Task: estimate the r2SCAN meta-GGA result for HfTa5Mo4 (space group P4/mmm).
Answer: unit cell volume 173.1 Å³, number of formula units Z 1 and volume per atom 17.31 Å³

Task: estimate the DFT (PBE) result for ZrNbO4 (space group P4/mmm, tetragonal).
Answer: unit cell volume (6 atoms) 64.72 Å³

Q: What does CHGNet 0.3.0+D3(BJ) (machine-learned potential) give for Bi2S3 (bismuth sulfide) (space group R-3m, rhombohedral)?
A: The unit cell volume (hexagonal axes, Z = 3) is 377.4 Å³.

Task: estimate the DFT-LDA result for InAlPBi (space group P-4m2, tetragonal).
Answer: unit cell volume 219.0 Å³ and number of atoms in the cell 8

Q: What does PET-OMat-S (machine-learned potential) give for MoW2 (space group P-3m1, trigonal)?
A: The unit cell volume (3 atoms) is 48.13 Å³ and the volume per atom is 16.04 Å³.

Q: What does r2SCAN meta-GGA give for In4W2CON6 (space group P31)?
A: The unit cell volume is 701.4 Å³ and the number of formula units Z is 3.

Q: What does PET-OMat-S (machine-learned potential) give for MoNiCuIr (space group Pmmm, orthorhombic)?
A: The unit cell volume is 52.87 Å³ and the number of atoms in the cell is 4.

Q: What does MACE-MPA-0 (machine-learned potential) give for In4C3 (space group R-3m, rhombohedral)?
A: The unit cell volume (hexagonal axes, Z = 3) is 364.1 Å³.

Task: estimate the r2SCAN meta-GGA result for Mg2Rh2IrZn5 (space group P4/mbm, tetragonal).
Answer: unit cell volume (Z = 2) 302.4 Å³

Q: What does MACE-MPA-0 (machine-learned potential) give for LiLu2NbO6 (space group R3, rhombohedral)?
A: The unit cell volume (hexagonal axes, 30 atoms) is 390.8 Å³.

Task: estimate the r2SCAN meta-GGA result for HfZr3Ir4Sb4 (space group P-42m, tetragonal).
Answer: unit cell volume 259.0 Å³, number of formula units Z 1 and volume per atom 21.59 Å³

Q: What does PET-OMat-S (machine-learned potential) give for Y2AgMg (space group Fm-3m, cubic)?
A: The unit cell volume is 410.7 Å³ and the number of formula units Z is 4.

Q: What does r2SCAN+D4 give for Cl4O3 (space group P1, triclinic)?
A: The unit cell volume is 177.7 Å³ and the number of formula units Z is 1.

Q: What does r2SCAN meta-GGA give for SrAu2GaSn (space group Imm2, orthorhombic)?
A: The unit cell volume (Z = 2) is 231.5 Å³.

Q: What does r2SCAN+rVV10 give for NaLiSe (space group Pnma, orthorhombic)?
A: The unit cell volume is 230.6 Å³ and the number of atoms in the cell is 12.

Task: estimate the DFT (PBEsol) result for Hf3Sn2B4 (space group P-6m2).
Answer: unit cell volume (Z = 1) 126.0 Å³

Q: What does r2SCAN meta-GGA give for CeTi2O6 (space group P-31m, trigonal)?
A: The unit cell volume (9 atoms) is 109.1 Å³.

Task: estimate the DFT-LDA result for MgZr3 (space group I4/mmm).
Answer: unit cell volume 168.0 Å³, number of atoms in the cell 8 and volume per atom 21.00 Å³

Q: What does MACE-MPA-0 (machine-learned potential) give for Lu2GaAlO6 (space group Cm)?
A: The unit cell volume is 238.9 Å³, the number of formula units Z is 2 and the volume per atom is 11.94 Å³.

Q: What does PET-OMAD-S (machine-learned potential) give for cubic perovskite CaMoO3?
A: The unit cell volume (Z = 1) is 60.01 Å³.

Q: What does DFT-LDA give for SiH8 (space group I-4m2)?
A: The unit cell volume (Z = 2) is 144.5 Å³.

Task: estimate the PET-OMat-S (machine-learned potential) result for ZrZn5 (space group P2/m).
Answer: unit cell volume (Z = 1) 97.21 Å³ and volume per atom 16.20 Å³

Task: estimate the PBEsol0 result for rock-salt calcium oxide (space group Fm-3m, cubic).
Answer: unit cell volume (8 atoms) 108.2 Å³

Task: estimate the r2SCAN meta-GGA result for Ti3Fe3Ir3Ga2Ge (space group Imm2, orthorhombic).
Answer: unit cell volume (Z = 2) 321.8 Å³